Calculations on AgPd2Sc4 [R-3m, no. 166] with r2SCAN meta-GGA yield a modulus of elasticity in shear of 24.7 GPa, an E of 67.8 GPa, a transverse contraction ratio of 0.37, a density ρ of 5.87 g/cm³, a bulk modulus (K) of 88.8 GPa and a universal elastic anisotropy index of 1.0.

With r2SCAN meta-GGA, we obtain for BeCo5Fe2 [Pbam, no. 55] a maximum local magnetic moment of 2.90 Bohr magnetons, a Js of 1.90 T, a magnitude of the spin polarisation P at the Fermi energy of 55 % and an energy of the lowest non-ferromagnetic order relative to the ferromagnetic state of 140 meV per magnetic atom.

With r2SCAN meta-GGA, we obtain for Ti2RhSr3O9 [P-3m1, no. 164] an unscreened Drude plasma energy of 1.55 eV, a lowest bare plasma energy over all polarisations of 0.80 eV, a lowest bulk plasmon energy of 0.79 eV, a width of the transparency window above the plasmon of 1.25 eV, a solar absorptance of an opaque sample of 79 % and a visible light transmittance of a 10 nm film of 79 %.

With r²SCAN+rVV10, we obtain for Sr4CaY3Te8 [R-3m] an E_f of -1.82 eV atom⁻¹.

With r2SCAN meta-GGA, we obtain for Ir6FeTi5 [Immm, no. 71] a volume per atom of 14.6 Å³/atom.

Calculations on BiPd6Hf [P4/mmm, no. 123] with r2SCAN meta-GGA yield an ε1 at 633 nm of 11 and an imaginary part of the dielectric constant at a wavelength of 633 nm of 24.

Calculations on C18H15N5O [P-1, no. 2] with r²SCAN+rVV10 yield a calculated direct gap Eg^dir of 2.76 eV.

With HSE06 hybrid DFT, we obtain for Rb2GdYS4 [R-3m] a calculated bandgap of 3.28 eV.

With r2SCAN meta-GGA, we obtain for Sn6V6Ho [P6/mmm, no. 191] a Ho 5d contribution to N(EF) in states per eV per Ho atom of 0.14, a V 3d contribution to N(EF) in states per eV per V atom of 0.51, a Sn 5s contribution to N(EF) in states per eV per Sn atom of 0.010 and a Sn 5p contribution to N(EF) in states per eV per Sn atom of 0.088.

With r2SCAN meta-GGA, we obtain for Zn4AgPd3 [Pmmm, no. 47] an average interband ε₂ between 800 and 2500 nm of 23.

With r²SCAN + SOC, we obtain for Y2CrCoSi2C [Cm] a μ₀M_spin of 0.12 T.

Calculations on CuRh3Cr2 [P4/mmm, no. 123] with r2SCAN meta-GGA yield a modulus of elasticity in shear of 92.5 GPa, an E of 240 GPa, a transverse contraction ratio of 0.30, a density ρ of 9.94 g/cm³, a bulk modulus (K) of 196 GPa and a universal elastic anisotropy index of 1.2.

Calculations on the interface of Ga0.8125Al0.1875N with In0.1875Al0.4375Ga0.375N on a (10−10) Ga0.8125Al0.1875N substrate with HSE06 + SOC (remark: this method failed a lab check: barrier for holes) yield a VBO (Ga0.8125Al0.1875N − In0.1875Al0.4375Ga0.375N) of -0.0400 eV.

Calculations on Sn3PtRh2Y3 [P-62m, no. 189] with r2SCAN meta-GGA yield an imaginary part of the dielectric constant due to interband transitions at 0.5 eV of 33, an imaginary part of the dielectric constant due to interband transitions at 0.75 eV of 8.3, an imaginary part of the dielectric constant due to interband transitions at 1 eV of 9.5, an imaginary part of the dielectric constant due to interband transitions at 1.25 eV of 18, an imaginary part of the dielectric constant due to interband transitions at 1.5 eV of 30 and an imaginary part of the dielectric constant due to interband transitions at 2 eV of 18.

Calculations on CdS [R3m, no. 160] with r²SCAN+rVV10 shifted to the HSE06 gap yield a calculated E_onset − Eg of 0.02 eV, a photon energy hν at the 10 per micron onset of direct absorption of 3.46 eV, a direct contribution to the absorption coefficient at 589 nm of 0.00 per μm and a theoretical maximum power conversion efficiency of a 0.5 μm thick solar cell from direct absorption of 18.0 %.

With r²SCAN+rVV10 shifted to the HSE06 gap, we obtain for C12H10CrO6 [P21, no. 4] a photon energy hν at the 1 per micron onset of direct absorption of 3.25 eV, a calculated E_onset − Eg of 0.04 eV, a photon energy hν at the 10 per micron onset of direct absorption of 3.27 eV, a direct contribution to the absorption coefficient at 589 nm of 0.00 per μm and a theoretical maximum power conversion efficiency of a 0.5 μm thick solar cell from direct absorption of 1.7 %.